r2SCAN predicts that V4ZnGaN2 (P-6m2) has an energy above the hull (EAH) of 36 meV per atom, a cohesive energy of 4.88 eV atom⁻¹, a Fermi-level density of states of 0.49 per eV per atom, a Sommerfeld constant without mass enhancement of 9.28 mJ/(mol K²) and a ρ of 6.56 g/cm3.
a learned potential, harmonic, on a structure that the potential relaxed and DFT didn't predicts that SrP (P-62m) has a first phononic band gap edge ratio from a machine-learned interatomic potential (upper/lower, 1 when there is no gap) of 1.37, a vibrational zero-point energy calculated with a machine learning force field of 32.9 meV per atom and a vibrational contribution to the entropy at T = 298 K (ML potential) of 65.2 J/(mol K).
Measurements on Al (Fm-3m) find a cohesive energy of 3.39 eV per atom (sublimation energy). Measurements on Al (fcc, Fm-3m) find a Sommerfeld coefficient of 1.36 mJ/(mol K²) and a density of 2690 kg/m³, or 2.69 g/cm³. r2SCAN gives Al (R-3m) an energy above the hull (EAH) of 24 meV per atom, a cohesive energy of 3.57 eV atom⁻¹, a Fermi-level density of states of 0.38 per eV per atom, a Sommerfeld constant without mass enhancement of 0.89 mJ/(mol K²) and a ρ of 2.80 g/cm3.
PBEsol+DMFT predicts that Sc2FeCo3 (R-3m) (biaxial ε_∥ = -0.8%, (0001) plane) has an electronic heat capacity coefficient of 43.032 mJ/(mol K²).
r2SCAN predicts that Rh3ZnIn2 (P4/mmm) has an energy above the hull (EAH) of 0.0 meV per atom, a cohesive energy of 4.28 eV atom⁻¹, a Fermi-level density of states of 0.23 per eV per atom, a Sommerfeld constant without mass enhancement of 3.30 mJ/(mol K²) and a ρ of 10.87 g/cm3.
PBEsol+DMFT predicts that YRuIr (Imma) has an electronic heat capacity coefficient of 9.201 mJ/(mol K²).
r2SCAN gives Sc5ZrIr6 (Immm) an energy above the hull (EAH) of 16 meV per atom, a cohesive energy of 6.79 eV atom⁻¹, a Fermi-level density of states of 0.53 per eV per atom, a Sommerfeld constant without mass enhancement of 14.9 mJ/(mol K²), a ρ of 12.06 g/cm3 and a ΔE_f with SOC of -1.063 eV atom⁻¹.
r2SCAN gives Ir2PdZn9 (P4/mmm) an energy above the hull (EAH) of 35 meV per atom, a cohesive energy of 2.91 eV atom⁻¹, a Fermi-level density of states of 0.34 per eV per atom, a Sommerfeld constant without mass enhancement of 9.7 mJ/(mol K²), a ρ of 10.91 g/cm3 and a ΔE_f with SOC of -0.266 eV atom⁻¹.
PBEsol+DMFT predicts that Ca2RuO4 (Cmce) (under 8 GPa) has an electronic heat capacity coefficient of 46.718 mJ/(mol K²).
r2SCAN+rVV10 gives amorphous Ga29In29Si29Zn13 oxide (remark: a learned potential made the glass) a vibrational entropy (300 K) of 2.29 k_B per atom and a zero-point vibrational energy (ZPVE) of 77.6 meV per atom.
r2SCAN predicts that PtCuZn6 (R-3m) has an energy above the hull (EAH) of 86 meV per atom, a cohesive energy of 2.49 eV atom⁻¹, a Fermi-level density of states of 0.22 per eV per atom, a Sommerfeld constant without mass enhancement of 4.16 mJ/(mol K²), a ρ of 9.93 g/cm3 and a ΔE_f with SOC of -0.182 eV atom⁻¹.
r2SCAN+rVV10 gives amorphous Sn0.74Si0.1Al0.09W0.07O2.025 (remark: a learned potential made the glass) a vibrational entropy (300 K) of 2.26 k_B per atom and a zero-point vibrational energy (ZPVE) of 74.6 meV per atom.
r2SCAN gives ReBe22 (Fd-3m) a constant-volume heat capacity at 50 K of 9 J/(mol K), a constant-volume heat capacity at 100 K of 64 J/(mol K), a constant-volume heat capacity at 200 K of 239 J/(mol K), a constant-volume heat capacity at 298 K of 363 J/(mol K), a constant-volume heat capacity at 600 K of 506 J/(mol K) and a constant-volume heat capacity at 1000 K of 547 J/(mol K).
r2SCAN predicts that Sc5SbS4 (Immm) has an energy above the hull (EAH) of 81 meV per atom, a cohesive energy of 5.30 eV atom⁻¹, a Fermi-level density of states of 0.50 per eV per atom, a Sommerfeld constant without mass enhancement of 11.7 mJ/(mol K²), a ρ of 4.10 g/cm3 and a ΔE_f with SOC of -1.846 eV atom⁻¹.
r2SCAN predicts that Cu2V7S12 (P-1) has an energy above the hull (EAH) of 45 meV per atom, a cohesive energy of 4.68 eV atom⁻¹, a Fermi-level density of states of 0.20 per eV per atom, a Sommerfeld constant without mass enhancement of 10.1 mJ/(mol K²) and a ρ of 4.15 g/cm3.
PBEsol+DMFT gives Ba2RuZnO6 (I4/mmm) (on the lattice of Sr2RuZnO6) an electronic heat capacity coefficient of 42.71 mJ/(mol K²).